Simulation summary

Within r²SCAN+rVV10, Al2AuCuTe4 (I-4, #82) is found to have a vibrational Helmholtz energy A_vib at 50 K of 26 meV atom⁻¹, a vibrational Helmholtz energy A_vib at 100 K of 20 meV atom⁻¹, a vibrational Helmholtz energy A_vib at 200 K of -6 meV atom⁻¹, a vibrational Helmholtz energy A_vib at 298 K of -42 meV atom⁻¹, a vibrational Helmholtz energy A_vib at 600 K of -197 meV atom⁻¹ and a vibrational Helmholtz energy A_vib at 1000 K of -462 meV atom⁻¹.
IrIn2O5 (R-3m, #166) was studied in r²SCAN, where its ρ equals 7.95 g/cm³, its decomposition energy (negative if stable) equals 284 meV atom⁻¹, its energy of cohesion equals 4.49 eV atom⁻¹ and its D(E_F) equals 0.17 per eV per atom.
Within r²SCAN, OsGa2 (Fddd) is found to have a ρ of 12.92 g/cm³ and an energy of cohesion of 4.80 eV atom⁻¹.
Within r²SCAN and r²SCAN+rVV10, ZnSmCsTe3 (Cmcm, #63) is found to have a largest ω_LO among the polar modes of 194 1/cm.
Within r²SCAN+U, a random alloy of VxSn1−xO2 (x = 0.25) (P42/mnm, #136) is found to have an energy of mixing of 24.5 meV atom⁻¹, a regular solution parameter Ω of 0.392 eV per shared site, a net spin magnetic moment per atom of 0.08 Bohr magnetons per atom, a ρ of 6.42 g/cm³ and a unit-cell volume increase over the Vegard value of 0.3 %.
Within r²SCAN, Li6NaSbO6 (R-3m, #166) is found to have an average net Bader charge per Na atom of 0.89 e, an average net Bader charge per Li atom of 0.88 e, an average net Bader charge per Sb atom of 3.01 e and an average net Bader charge per O atom of -1.53 e.
Within HSE06, CuIr2Ba (R3m, #160) is found to have a mean density of states in a window of roughly ±0.2 eV centred on E_F of 0.740 states/eV per atom and a ⟨v_F⟩ of 3.202 10⁵ m/s.
IrAgCaF6 (P-31c, #163) was studied in r²SCAN shifted to the HSE06 gap, where its absorption threshold for vertical transitions at α = 1 μm⁻¹ equals 4.20 eV, its calculated offset of the absorption onset above the band gap equals 0.29 eV, its absorption threshold for vertical transitions at α = 10 μm⁻¹ equals 5.43 eV, its direct absorption coefficient at 589 nm equals 0.00 per μm and its photovoltaic efficiency limit of a 0.5 μm film from direct optical transitions equals 0.0 %.
Within r²SCAN, Ga6RhLa (P4/mmm, #123) is found to have a nearest-neighbour Ga–Ga distance of 2.43 Å, a nearest-neighbour Rh–Ga distance of 2.54 Å and a nearest-neighbour La–Ga distance of 3.28 Å.
Within r²SCAN, Ni3Ti2Si (P63/mmc, #194) is found to have an electric field gradient (EFG) V_zz at titanium nuclei of -2.46 ×10²¹ V/m², a Ti quadrupolar asymmetry parameter η_Q of 0.00, an absolute value of the nuclear quadrupole coupling constant of titanium of 14.7 MHz, a highest pure quadrupole resonance frequency of titanium of 3.15 MHz, an electric field gradient (EFG) V_zz at nickel nuclei of 0.20 ×10²¹ V/m² and a Ni quadrupolar asymmetry parameter η_Q of 0.36.
Within r²SCAN+rVV10, Sc4SbTe3 (Cmmm, #65) (remark: metallic, and in good metals electrons carry most of the heat) is found to have a B/G of 1.86, a longitudinal sound velocity of 4.58 km s⁻¹, a shear wave velocity of 2.56 km s⁻¹, a Debye velocity of 2.85 km s⁻¹, a Debye temperature (Θ_D) of 290 K and a minimum lattice contribution to the thermal conductivity of 0.63 W/(m K).
SnGe9 (I-4m2, #119) was studied in PBEsol (remark: without LO-TO splitting), where its top zone-centre optical mode equals 275 1/cm.
SnCaO3 (I4/mcm, #140) was studied in r²SCAN, where its splitting of the top two valence bands equals 0.00 eV.
Within r²SCAN, CdTi3C2 (P-3m1, #164) is found to have an E_f of -0.8 eV atom⁻¹.
Cr2SiO4 (Fddd) (at 600 K) was studied in r²SCAN+U, where its grain-interior phonon thermal conductivity parallel to a at 100 nm grain size equals 5.3 W/(m K), its intragrain lattice thermal conductivity along b for a grain size of 100 nm equals 2.3 W/(m K) and its phonon thermal conductivity in the c direction inside one 100 nm grain equals 7.3 W/(m K).
Within r²SCAN+rVV10, the Cu(110)/ZnAs(100) interface (remark: this method failed a lab check: work of separation) is found to have a W_sep of 1.88 J/m².